Computed values

- Ti4FeGeSb2 [I4/mcm], double counting: fixed, kelvin: 600: PBEsol+DMFT at 600 K with a fixed double counting, paramagnetic gap in the paramagnetic DMFT spectral function 0.0 eV, DMFT quasiparticle mass enhancement m*/mb 2.8, coefficient of the T-linear electronic heat capacity per formula unit in DMFT 89.9 mJ/(mol K²), largest long-lived local moment along one axis in paramagnetic DMFT 1.9 μB, maximum root-mean-square z component of the instantaneous local moment in DMFT 2.35 μB
- LuFe4Si2 [P42/mnm], double counting: fixed, kelvin: 600: PBEsol+DMFT at 600 K with a fixed double counting, paramagnetic gap in the paramagnetic DMFT spectral function 0.0 eV, DMFT quasiparticle mass enhancement m*/mb 1.9, coefficient of the T-linear electronic heat capacity per formula unit in DMFT 55.3 mJ/(mol K²), largest long-lived local moment along one axis in paramagnetic DMFT 0.7 μB, maximum root-mean-square z component of the instantaneous local moment in DMFT 1.86 μB
- Ba3Rh2O7 [I4/mmm], double counting: following, kelvin: 600: PBEsol+DMFT at 600 K, paramagnetic gap in the paramagnetic DMFT spectral function 0.0 eV, DMFT quasiparticle mass enhancement m*/mb 1.5, coefficient of the T-linear electronic heat capacity per formula unit in DMFT 37.3 mJ/(mol K²), largest long-lived local moment along one axis in paramagnetic DMFT 0.4 μB, maximum root-mean-square z component of the instantaneous local moment in DMFT 1.37 μB
- RbMn2AsS [I4mm], double counting: following, kelvin: 600: PBEsol+DMFT at 600 K, paramagnetic gap in the paramagnetic DMFT spectral function 1.5 eV, largest long-lived local moment along one axis in paramagnetic DMFT 4.6 μB, maximum root-mean-square z component of the instantaneous local moment in DMFT 4.64 μB
- perovskite CdVO3, double counting: following, kelvin: 600: PBEsol+DMFT at 600 K, paramagnetic gap in the paramagnetic DMFT spectral function 0.0 eV, DMFT quasiparticle mass enhancement m*/mb 2.1, coefficient of the T-linear electronic heat capacity per formula unit in DMFT 15.7 mJ/(mol K²), largest long-lived local moment along one axis in paramagnetic DMFT 0.6 μB, maximum root-mean-square z component of the instantaneous local moment in DMFT 1.58 μB
- CaRhO3 [Cmcm], j: 0.35, double counting: following, kelvin: 600: PBEsol+DMFT at 600 K with J = 0.35 eV, paramagnetic gap in the paramagnetic DMFT spectral function 0.0 eV, DMFT quasiparticle mass enhancement m*/mb 1.7, coefficient of the T-linear electronic heat capacity per formula unit in DMFT 20.8 mJ/(mol K²), largest long-lived local moment along one axis in paramagnetic DMFT 0.5 μB, maximum root-mean-square z component of the instantaneous local moment in DMFT 1.34 μB
- Co2Rh4GaAl [R-3m], u: 6.7, double counting: fixed, kelvin: 600: PBEsol+DMFT at 600 K with U = 6.7 eV and a fixed double counting, paramagnetic gap in the paramagnetic DMFT spectral function 0.0 eV, largest long-lived local moment along one axis in paramagnetic DMFT 1.9 μB, maximum root-mean-square z component of the instantaneous local moment in DMFT 2.06 μB
- SrMn2H6 [P6/mmm], double counting: fixed, kelvin: 600: PBEsol+DMFT at 600 K with a fixed double counting, paramagnetic gap in the paramagnetic DMFT spectral function 0.0 eV, largest long-lived local moment along one axis in paramagnetic DMFT 3.1 μB, maximum root-mean-square z component of the instantaneous local moment in DMFT 3.31 μB
- Fe3Os3Ga2 [P-4m2], double counting: fixed, kelvin: 600: PBEsol+DMFT at 600 K with a fixed double counting, paramagnetic gap in the paramagnetic DMFT spectral function 0.0 eV, largest long-lived local moment along one axis in paramagnetic DMFT 2.4 μB, maximum root-mean-square z component of the instantaneous local moment in DMFT 2.67 μB
- TlMnO(OH)3 [C2], double counting: following, kelvin: 600: PBEsol+DMFT at 600 K, paramagnetic gap in the paramagnetic DMFT spectral function 1.7 eV, largest long-lived local moment along one axis in paramagnetic DMFT 2.9 μB, maximum root-mean-square z component of the instantaneous local moment in DMFT 3.11 μB
- Zr8Fe4B [Fd-3m], u: 6.9, double counting: fixed, kelvin: 600: PBEsol+DMFT at 600 K with U = 6.9 eV and a fixed double counting, paramagnetic gap in the paramagnetic DMFT spectral function 0.0 eV, DMFT quasiparticle mass enhancement m*/mb 1.3, coefficient of the T-linear electronic heat capacity per formula unit in DMFT 40.3 mJ/(mol K²), largest long-lived local moment along one axis in paramagnetic DMFT 0.5 μB, maximum root-mean-square z component of the instantaneous local moment in DMFT 1.92 μB
- pyrite-type manganese ditelluride, double counting: following, kelvin: 600: PBEsol+DMFT at 600 K, paramagnetic gap in the paramagnetic DMFT spectral function 0.3 eV, largest long-lived local moment along one axis in paramagnetic DMFT 4.7 μB, maximum root-mean-square z component of the instantaneous local moment in DMFT 4.74 μB
- λ-manganese dioxide, u: 9.0, double counting: following, kelvin: 600: PBEsol+DMFT at 600 K with U = 9 eV, paramagnetic gap in the paramagnetic DMFT spectral function 2.1 eV, largest long-lived local moment along one axis in paramagnetic DMFT 3.0 μB, maximum root-mean-square z component of the instantaneous local moment in DMFT 3.18 μB; vs experiment: MnO2 (phase not stated): band gap = 0.25 eV
- Ba3Ti2O6 [I4/mmm], double counting: fixed, kelvin: 600: PBEsol+DMFT at 600 K with a fixed double counting, paramagnetic gap in the paramagnetic DMFT spectral function 0.0 eV, DMFT quasiparticle mass enhancement m*/mb 1.6, coefficient of the T-linear electronic heat capacity per formula unit in DMFT 29.2 mJ/(mol K²), largest long-lived local moment along one axis in paramagnetic DMFT 0.4 μB, maximum root-mean-square z component of the instantaneous local moment in DMFT 1.35 μB
- KMnGa2As [P4/nmm], double counting: fixed, kelvin: 600: PBEsol+DMFT at 600 K with a fixed double counting, paramagnetic gap in the paramagnetic DMFT spectral function 0.0 eV, largest long-lived local moment along one axis in paramagnetic DMFT 3.8 μB, maximum root-mean-square z component of the instantaneous local moment in DMFT 3.93 μB
- CdMn6O8 [Fm-3m], double counting: following, kelvin: 600: PBEsol+DMFT at 600 K, paramagnetic gap in the paramagnetic DMFT spectral function 0.0 eV, largest long-lived local moment along one axis in paramagnetic DMFT 4.6 μB, maximum root-mean-square z component of the instantaneous local moment in DMFT 4.61 μB